Calculated properties

Li2Cd2O3 (No. 12) / r2SCAN meta-GGA / magnetic moment 0.00 μB/atom
infinite-layer LaNiO2, ε_biax = -1.6% in the (001) plane / LDA+U (remark: doubtful) / lowest optical phonon at the zone centre (negative if imaginary) 59.89 cm⁻¹
Ir2Cu3 (No. 166) / r2SCAN meta-GGA / interband ε2 (0.5 eV) 103 / interband ε2 (0.75 eV) 79 / interband ε2 (1 eV) 62 / interband ε2 (1.25 eV) 42 / interband ε2 (1.5 eV) 36 / interband ε2 (2 eV) 24
Bi2MgPdO6 (P21/c) / r2SCAN meta-GGA / field gradient Vzz (Bi) -13.3 ×10²¹ V/m² / field gradient's asymmetry (Bi) 0.96 / quadrupole coupling size (Bi) 136 MHz / highest NQR line (Bi) 20.8 MHz / field gradient Vzz (Mg) -0.68 ×10²¹ V/m² / field gradient's asymmetry (Mg) 0.99
Sn0.625Mn0.375S (Pnma), random alloy / r²SCAN+rVV10 (remark: The cell didn't keep the structure that is given, since its atoms moved up to 1.2 Å from their sites and it was strained by 8%, so its values are those of a distorted form) / mean lengths of the given structures bonds (Sn–S) 3.03 Å / mean lengths of the given structures bonds (Mn–S) 2.77 Å
Co24Pt5 (I4/m) / r2SCAN meta-GGA / density 11.66 g/cm³ / cohesive energy 4.92 eV/atom / states at Fermi level 0.85 per eV per atom
Cs2CaHgCl6 (Fm-3m) / r²SCAN+rVV10 / computed band gap 3.22 eV
Ga3Al2BAs6 (No. 156) / GGA-PBEsol / lowest optical phonon at the zone centre (negative if imaginary) 40.27 cm⁻¹
WRu (P4/mmm) / r2SCAN meta-GGA / formation energy 0.09 eV/atom
NiAl(110) on CaWO4(112) (scheelite structure) / r²SCAN+rVV10 (remark: this method failed its lab check) / work of separation 0.60 J/m² / work of adhesion (at most twice the metal's surface energy) 0.60 J/m² / contact angle 135 degrees
Cs3Li2PbF9 (No. 164) / r2SCAN meta-GGA / energy above hull 45 meV/atom / cohesive energy 3.84 eV/atom / density 4.87 g/cm³ / formation energy with spin-orbit coupling -2.757 eV/atom
NiCuSn2 (Pmma) / r2SCAN meta-GGA / quadrupole coupling size (Cu) 20.6 MHz / highest NQR line (Cu) 10.6 MHz
Au2Al7N7 (No. 156) / r2SCAN meta-GGA / width of the clear window above the lowest plasmon 0.00 eV / width of the hyperbolic range of photon energy 0.33 eV / chroma C* 13 / lightness L* 57 / redness a* 2 / yellowness b* -13
CaSc5 (Cm) / r2SCAN meta-GGA / magnetic moment 0.00 μB/atom
C12H12N4 (No. 14) / r²SCAN+rVV10 shifted to the HSE06 gap / refractive index at 589 nm (at 16° from c) 1.72 / refractive index at 589 nm (along b) 1.85 / refractive index at 589 nm (at 10° from a) 1.93
C26H8F2N4S4 (No. 2) / r²SCAN+rVV10 / energy above hull 379 meV/atom / cohesive energy 5.62 eV/atom / density 1.76 g/cm³